Calculated properties

DFT (r2SCAN) predicts that Sc4ZrGa5 [P4/mmm] has an E_above_hull of 69 meV per atom, a cohesive energy of 4.22 eV atom⁻¹, a Fermi-level density of states of 0.59 per eV per atom, a γ_band of 13.8 mJ/(mol K²) and a theoretical density of 5.54 g cm⁻³. PBEsol+DMFT gives TiIrPtNi [Pmmm] an electronic specific heat coefficient of 11.604 mJ/(mol K²). r2SCAN+rVV10 predicts that Ba3GaS4Cl [Pnma] has a phonon entropy Sph(50 K) of 48.6 J/(mol K), a phonon entropy Sph(100 K) of 132.3 J/(mol K), a phonon entropy Sph(200 K) of 254.7 J/(mol K), a phonon entropy Sph(298 K) of 335.7 J/(mol K), a phonon entropy Sph(600 K) of 487.8 J/(mol K) and a phonon entropy Sph(1000 K) of 601.2 J/(mol K). PBEsol+DMFT gives Fe7Cr6 [R-3m] an electronic specific heat coefficient of 76.78 mJ/(mol K²). DFT (r2SCAN) predicts that InTaSe2 [P-6m2] has an E_above_hull of 0.0 meV per atom, a cohesive energy of 4.60 eV atom⁻¹, a Fermi-level density of states of 0.39 per eV per atom, a γ_band of 3.64 mJ/(mol K²), a theoretical density of 7.89 g cm⁻³ and a formation energy E_f calculated with spin–orbit coupling (SOC) of -0.742 eV atom⁻¹. a learned potential, harmonic, at constant volume, without any electrons' part, on a structure that the potential relaxed and DFT didn't gives BaAs2 [Pc] a harmonic heat capacity at 298 K by a learned potential of 72.3 J/(mol K). PBEsol+DMFT predicts that MnFe6Al5 [Cmmm] has an electronic specific heat coefficient of 123.1 mJ/(mol K²). Experimentally, MnSi (B20, P213) has a Sommerfeld coefficient of 36 mJ/(mol K²) (helical magnetic state). PBEsol+DMFT predicts that MnSi [Pm-3m] has an electronic specific heat coefficient of 6.236 mJ/(mol K²). DFT (r2SCAN) gives Ca2Ni3Cu [R-3m] an E_above_hull of 5 meV per atom, a cohesive energy of 3.78 eV atom⁻¹, a Fermi-level density of states of 0.71 per eV per atom, a γ_band of 10.08 mJ/(mol K²) and a theoretical density of 5.74 g cm⁻³. PET-MAD, harmonic, on a structure that the potential relaxed and DFT didn't predicts that Sr3Al5P [Pmmn] has a first phononic band gap edge ratio from a machine-learned interatomic potential (upper/lower, 1 when there is no gap) of 1.13, a zero-point energy from a machine-learned potential of 34.4 meV per atom and a vibrational contribution to the entropy at T = 298 K (ML potential) of 287.1 J/(mol K). r2SCAN+U predicts that Rb3AgNi2Cl9 [P-3m1] has an E_above_hull of 52 meV per atom, a Fermi-level density of states of 0.12 per eV per atom, a γ_band of 4.1 mJ/(mol K²) and a theoretical density of 3.66 g cm⁻³. PBEsol+DMFT gives RuCo2Ni [Cm] (pressurized to 8 GPa) an electronic specific heat coefficient of 31.340 mJ/(mol K²). r2SCAN, harmonic gives VAlB [Cmcm] a r2SCAN vibrational entropy at 298 K of 45.3 J/(mol K), a r2SCAN wavenumber of the highest optical mode at Γ excluding the non-analytical term of 850 1/cm, a max. imag. phonon freq. (r2SCAN, listed as negative, 0 if none) of 0 1/cm, a frequency of the lowest-lying optic mode at the Brillouin-zone centre (r²SCAN, imaginary taken as negative) of 242 1/cm, an average phonon frequency ⟨ω⟩ calculated with r2SCAN of 401 1/cm and a DFT-r2SCAN zero point energy of 74.6 meV per atom. PBEsol+DMFT predicts that CrB-type VB [Cmcm] (+1.2% biaxial strain in the (100) plane) has an electronic specific heat coefficient of 1.828 mJ/(mol K²). DFT (r2SCAN) gives the Ag3Sn-based alloy with site fractions of 7/18 Cu on the Ag sublattice and 2/6 Al on the Sn sublattice (remark: it fails the test of stability) a relative volume of formation of -4.99 %, a heat of formation (ΔH_form) of 0.0040 eV/atom and a reaction energy for formation from competing phases of 0.0823 eV/atom. DFT (r2SCAN) predicts that Sr2In5Al3 [P-4m2] has an E_above_hull of 46 meV per atom, a cohesive energy of 2.97 eV atom⁻¹, a Fermi-level density of states of 0.21 per eV per atom, a γ_band of 4.9 mJ/(mol K²) and a theoretical density of 5.23 g cm⁻³. PBEsol+DMFT predicts that RhSb3Se8 [R-3m] has an electronic specific heat coefficient of 12.12 mJ/(mol K²). r2SCAN+U gives UMoO5 [Pcca] a phonon entropy Sph(50 K) of 9.8 J/(mol K), a phonon entropy Sph(100 K) of 37.8 J/(mol K), a phonon entropy Sph(200 K) of 98.7 J/(mol K), a phonon entropy Sph(298 K) of 148.4 J/(mol K), a phonon entropy Sph(600 K) of 254.1 J/(mol K) and a phonon entropy Sph(1000 K) of 339.5 J/(mol K). DFT (r2SCAN) predicts that NpCo2B6 [Immm] has an E_above_hull of 0.0 meV per atom, a cohesive energy of 6.14 eV atom⁻¹, a Fermi-level density of states of 0.23 per eV per atom, a γ_band of 4.86 mJ/(mol K²), a theoretical density of 8.83 g cm⁻³ and a formation energy E_f calculated with spin–orbit coupling (SOC) of -0.467 eV atom⁻¹. PBEsol+DMFT gives TiNb3W3Al [R3] an electronic specific heat coefficient of 8.912 mJ/(mol K²). PBEsol+DMFT gives Ni4N [Pm-3m] (ε_biax = +2.4% in the (001) plane, all other strains zero) an electronic specific heat coefficient of 30.055 mJ/(mol K²). r2SCAN+rVV10 predicts that Rb2PtS2 [Immm] has a phonon entropy Sph(50 K) of 31.0 J/(mol K), a phonon entropy Sph(100 K) of 78.0 J/(mol K), a phonon entropy Sph(200 K) of 145.5 J/(mol K), a phonon entropy Sph(298 K) of 191.0 J/(mol K), a phonon entropy Sph(600 K) of 275.0 J/(mol K) and a phonon entropy Sph(1000 K) of 338.0 J/(mol K). PBEsol+DMFT gives IrCo3 [Imm2] (-0.8% equibiaxial strain in (001)) an electronic specific heat coefficient of 43.96 mJ/(mol K²). As measured, unstrained TiB (Pnma) has a Sommerfeld coefficient of 2.96 mJ/(mol K²). PBEsol+DMFT gives TiB [Pnma] (-2.4% equibiaxial strain in (010)) an electronic specific heat coefficient of 2.578 mJ/(mol K²).